HSEsol run on NaAgCl₃ (sodium silver chloride) (Cc, No. 9) finished: magnetic moment = 0.00 μB/formula unit
r²SCAN run on intermetallic Co₄Ni₈Zn₃Ga (P4/mmm, No. 123) finished: total spin moment per formula unit = 10.03 μB
r²SCAN run on Fe₃Co₃Cd₂C₂ (iron cobalt cadmium carbide) (P4mm, No. 99) (remark: another spin order may be lower) finished: magnetic moment = 10.47 μB/formula unit
PBE run on intermetallic W₃Os (Pm3̄n, No. 223) finished: magnetic moment per formula unit = 0.00 μB